First-principles data

monoclinic C1 K3 O8 V1 [Cm]
functional: r²SCAN
single-crystal elastic constant C11: 42.2 GPa
single-crystal elastic constant C12: 18.4 GPa
single-crystal elastic constant C13: 22.8 GPa
single-crystal elastic constant C22: 58.2 GPa
single-crystal elastic constant C23: 26.3 GPa
single-crystal elastic constant C33: 57.2 GPa

monoclinic Ag1 Mg5 [Cm]
functional: r²SCAN
single-crystal elastic constant C46: -2.8 GPa

orthorhombic In2 Ir1 Sr1 [Cmcm]
functional: r²SCAN
single-crystal elastic constant C11: 98.8 GPa
single-crystal elastic constant C12: 38.3 GPa
single-crystal elastic constant C13: 80.6 GPa
single-crystal elastic constant C22: 71.0 GPa
single-crystal elastic constant C23: 33.4 GPa
single-crystal elastic constant C33: 103 GPa

tetragonal La1 Pt2 Ti1 Zn1 [I-4m2]
functional: r²SCAN
single-crystal elastic constant C11: 143 GPa
single-crystal elastic constant C12: 112 GPa
single-crystal elastic constant C13: 108 GPa
single-crystal elastic constant C33: 176 GPa
single-crystal elastic constant C44: 17.7 GPa
single-crystal elastic constant C66: 35.1 GPa

monoclinic C14H8Mn2N2O10 [P21/c]
functional: r2SCAN+rVV10
single-crystal elastic constant C44: 9.1 GPa
single-crystal elastic constant C55: 24.4 GPa
single-crystal elastic constant C66: 14.2 GPa
single-crystal elastic constant C15: 1.0 GPa
single-crystal elastic constant C25: 1.4 GPa
single-crystal elastic constant C35: 25.3 GPa

monoclinic Ba2 Hf3 O8 [C2/m]
functional: r²SCAN
single-crystal elastic constant C44: 54.5 GPa
single-crystal elastic constant C55: 53.1 GPa
single-crystal elastic constant C66: 20.0 GPa
single-crystal elastic constant C15: -1.0 GPa
single-crystal elastic constant C25: -2.0 GPa
single-crystal elastic constant C35: -19.0 GPa

Sr3CaNi2W2O12 [P1]
functional: r2SCAN+U
single-crystal elastic constant C44: 84.7 GPa
single-crystal elastic constant C55: 82.2 GPa
single-crystal elastic constant C66: 65.5 GPa
single-crystal elastic constant C14: 0.5 GPa
single-crystal elastic constant C15: 1.6 GPa
single-crystal elastic constant C16: 1.2 GPa

tetragonal N5 Y4 Zr1 [I4/m]
functional: r²SCAN
single-crystal elastic constant C16: 2.9 GPa

monoclinic C1 Fe2 Si2 Sr2 [C2/m]
functional: r²SCAN
single-crystal elastic constant C46: 5.7 GPa

BaZnSi [P-6m2]
functional: r²SCAN
single-crystal elastic constant C11: 106 GPa
single-crystal elastic constant C12: 26.6 GPa
single-crystal elastic constant C13: 20.0 GPa
single-crystal elastic constant C33: 89.1 GPa
single-crystal elastic constant C44: 28.2 GPa

monoclinic As1 Ba2 Ga1 N1 [P21/m]
functional: r2SCAN+rVV10
single-crystal elastic constant C11: 84.8 GPa
single-crystal elastic constant C12: 28.5 GPa
single-crystal elastic constant C13: 33.5 GPa
single-crystal elastic constant C22: 80.7 GPa
single-crystal elastic constant C23: 28.6 GPa
single-crystal elastic constant C33: 83.9 GPa

monoclinic Cs2 F6 Mn1 Na1 [C2/m]
functional: r2SCAN+U
single-crystal elastic constant C11: 64.3 GPa
single-crystal elastic constant C12: 25.1 GPa
single-crystal elastic constant C13: 23.8 GPa
single-crystal elastic constant C22: 63.0 GPa
single-crystal elastic constant C23: 23.6 GPa
single-crystal elastic constant C33: 67.0 GPa

SrRuF6 [P-1]
functional: r²SCAN
single-crystal elastic constant C11: 79.7 GPa
single-crystal elastic constant C12: 37.9 GPa
single-crystal elastic constant C13: 35.5 GPa
single-crystal elastic constant C22: 87.6 GPa
single-crystal elastic constant C23: 37.2 GPa
single-crystal elastic constant C33: 78.9 GPa

GdRuO4 [P-1]
functional: r²SCAN
single-crystal elastic constant C24: -11.0 GPa
single-crystal elastic constant C25: -1.0 GPa
single-crystal elastic constant C26: 0.7 GPa
single-crystal elastic constant C34: -1.8 GPa
single-crystal elastic constant C35: -3.5 GPa
single-crystal elastic constant C36: -11.9 GPa

orthorhombic B6 Ni3 Sc2 [Cmmm]
functional: r²SCAN
single-crystal elastic constant C44: 147 GPa
single-crystal elastic constant C55: 168 GPa
single-crystal elastic constant C66: 132 GPa

orthorhombic La4 Ni1 Pd3 [Pmm2]
functional: r²SCAN
single-crystal elastic constant C44: 28.5 GPa
single-crystal elastic constant C55: 15.2 GPa
single-crystal elastic constant C66: 19.8 GPa

monoclinic Ag2 F8 Ga1 Sr1 [P2/m]
functional: r²SCAN
single-crystal elastic constant C46: -5.2 GPa

orthorhombic Ga1 O4 Ta1 [Pna21]
functional: r²SCAN
single-crystal elastic constant C11: 300 GPa
single-crystal elastic constant C12: 161 GPa
single-crystal elastic constant C13: 133 GPa
single-crystal elastic constant C22: 332 GPa
single-crystal elastic constant C23: 181 GPa
single-crystal elastic constant C33: 360 GPa

PtGeS3 [C2/m]
functional: r2SCAN+rVV10
single-crystal elastic constant C46: 0.1 GPa

hexagonal S2 Zr1 [P63/mmc]
functional: r2SCAN+rVV10
remark: elastically unstable
single-crystal elastic constant C11: 130 GPa
single-crystal elastic constant C12: 25.4 GPa
single-crystal elastic constant C13: 4.8 GPa
single-crystal elastic constant C33: 26.8 GPa
single-crystal elastic constant C44: -4.1 GPa

rhombohedral C12H30IN6NaO6 [R-3]
functional: r2SCAN+rVV10
single-crystal elastic constant C15: -1.4 GPa

Sc5ZrZn6 [Cmmm]
functional: r²SCAN
single-crystal elastic constant C44: 73.8 GPa
single-crystal elastic constant C55: 75.7 GPa
single-crystal elastic constant C66: 20.9 GPa

orthorhombic Mg1 S3 Zn2 [Imm2]
functional: r²SCAN
single-crystal elastic constant C44: 41.3 GPa
single-crystal elastic constant C55: 40.5 GPa
single-crystal elastic constant C66: 16.7 GPa

CaAg(SO4)2 [P-1]
functional: r²SCAN
single-crystal elastic constant C44: 19.2 GPa
single-crystal elastic constant C55: 24.8 GPa
single-crystal elastic constant C66: 16.0 GPa
single-crystal elastic constant C14: -17.5 GPa
single-crystal elastic constant C15: -11.0 GPa
single-crystal elastic constant C16: 6.1 GPa

monoclinic Ga5 Pd13 [C2/m]
functional: r²SCAN
single-crystal elastic constant C11: 252 GPa
single-crystal elastic constant C12: 152 GPa
single-crystal elastic constant C13: 115 GPa
single-crystal elastic constant C22: 245 GPa
single-crystal elastic constant C23: 140 GPa
single-crystal elastic constant C33: 223 GPa

orthorhombic Cr1 Ge1 N1 O1 [Pmc21]
functional: r2SCAN and HSE06
single-crystal elastic constant C44: 92.7 GPa
single-crystal elastic constant C55: 17.4 GPa
single-crystal elastic constant C66: 41.0 GPa

orthorhombic Al2 Ga1 Hf3 Pd1 Rh2 [Amm2]
functional: r²SCAN
single-crystal elastic constant C11: 168 GPa
single-crystal elastic constant C12: 150 GPa
single-crystal elastic constant C13: 145 GPa
single-crystal elastic constant C22: 249 GPa
single-crystal elastic constant C23: 118 GPa
single-crystal elastic constant C33: 252 GPa

α-GeTe [R3m]
functional: r2SCAN+rVV10
single-crystal elastic constant C11: 101 GPa
single-crystal elastic constant C12: 18.9 GPa
single-crystal elastic constant C13: 20.5 GPa
single-crystal elastic constant C33: 40.3 GPa
single-crystal elastic constant C44: 34.6 GPa
single-crystal elastic constant C14: -21.0 GPa

monoclinic In1 Si1 Te3 [C2/m]
functional: r2SCAN+rVV10
single-crystal elastic constant C46: -2.6 GPa

orthorhombic Ta1 Te3 [Cmcm]
functional: r2SCAN+rVV10
single-crystal elastic constant C44: 11.7 GPa
single-crystal elastic constant C55: 42.0 GPa
single-crystal elastic constant C66: 19.8 GPa

LaMnIrSi2 [I-4m2]
functional: r²SCAN
single-crystal elastic constant C11: 233 GPa
single-crystal elastic constant C12: 79.3 GPa
single-crystal elastic constant C13: 84.0 GPa
single-crystal elastic constant C33: 200 GPa
single-crystal elastic constant C44: 101 GPa
single-crystal elastic constant C66: 84.7 GPa

Cu2AgZn8 [C2/m]
functional: r²SCAN
single-crystal elastic constant C46: 3.5 GPa